DFT results

r²SCAN+rVV10 predicts that Ag4GeSb3Te8 [R-3m] has a field gradient Vzz (Ge) of -0.14 ×10²¹ V/m², a field gradient's asymmetry (Ge) of 0.00, a quadrupole coupling size (Ge) of 0.683 MHz, a highest NQR line (Ge) of 0.114 MHz, a field gradient Vzz (Sb) of 1.23 ×10²¹ V/m² and a field gradient's asymmetry (Sb) of 0.05. GGA-PBEsol predicts that ordered Ti3In0.5Ga0.5N [#123] (remark: doubtful: the average over energy may be far from the value at the Fermi level itself, and can even change the other way) has a density of states within about 0.2 eV of the Fermi level of 0.964 states/eV per atom. r2SCAN meta-GGA gives intermetallic Sc4Ni3Au [#166] a nearest neighbours (Sc–Ni) of 2.65 Å and a nearest neighbours (Sc–Au) of 2.82 Å. r²SCAN shifted to the HSE06 gap predicts that Na3Li2NpO6 (sodium lithium neptunium oxide) [#12] has a refractive index at 589 nm (nearly perpendicular to the ab plane) of 1.96, a refractive index at 589 nm (along b) of 2.01 and a refractive index at 589 nm (at 6° from a) of 2.01. MS1 gives Ti8NiHg3 [P4/mmm] a density of states within about 0.4 eV of the Fermi level of 0.895 states/eV per atom. r2SCAN meta-GGA gives Ba and Mn on each other's sites in Mn3Ba2Sb2O2 [#139] (charge: 0) (remark: ends as another defect, in which an exchanged atom lies far from the site that it was given) an energy to exchange two nearby atoms of 2.03 eV. r²SCAN+SOC predicts that B19 PdTi (+1% strain along [001], no Poisson relaxation) has a density of states within about 0.2 eV of the Fermi level of 1.028 states/eV per atom and a mean Fermi velocity of 3.237 10⁵ m/s. r²SCAN+rVV10 predicts that the (102) surface of Al2GeSe [I-42d] has a surface energy of 0.9 J/m2. r²SCAN+rVV10 with HSE06 band edges gives a vanadium dopant on an In site in InHgAsSe [#160] a unpaired electrons (charge 0) of 2. r²SCAN + spin-orbit coupling predicts that holes in SnTaNbO6 (tin tantalum niobium oxide) [#8] has a highest power factor over relaxation time (300 K) of 14 ×10¹⁰ W/(m K² s), a highest power factor over relaxation time (600 K) of 26 ×10¹⁰ W/(m K² s) and a highest power factor over relaxation time (900 K) of 34 ×10¹⁰ W/(m K² s). r²SCAN+rVV10 predicts that Nb2SiTe4 [#14] has a hole density of states mass of 1.5 m_e, an effective density of valence states at 300 K of 4.8e+19 per cm³ and a distance to the next valence band of 0.12 eV. HSE06 hybrid DFT predicts that ordered MgSe0.5S0.5 [#166] has a calculated band gap of 2.9 eV.